{"formula": "Na3TlPd10Se12", "sg": "Amm2", "xc": "HSE06", "volume of the unit cell [Å³]": 1248, "number of atoms in the cell": 52}
{"formula": "MnTe5", "sg": "P2/m", "xc": "HSE06", "conventional cell volume (6 atoms) [Å³]": 187.6}
{"formula": "AlGaInP3", "sg": "P63mc", "xc": "PBEsol", "conventional cell volume (12 atoms) [Å³]": 263.0, "volume per atom [Å³]": 21.92}
{"formula": "Ir3MnLa2As4", "sg": "P-4m2", "xc": "r²SCAN", "cell volume V [Å³]": 190.5, "number of atoms in the cell": 10, "volume per atom [Å³]": 19.05}